DFT results

formula; symmetry; method; ρ (I ∥ a) at 300 K [μΩ cm]; ρ (I ∥ c) at 300 K [μΩ cm]
CuInLu; P-62m; r²SCAN; 38; 12
Au3Ge4Sr2Zn; P-4m2; r²SCAN; 25; 57
Zr9O2N4; P-3c1; r²SCAN; 75; 48